Calculated properties

## tetragonal Zr3Pt12Al (#123)
r2SCAN results
⟨ε_2^inter⟩ (800–2500 nm): 22

## tetragonal Ti5Fe4Ga (#123)
r2SCAN results
⟨ε_2^inter⟩ (800–2500 nm): 36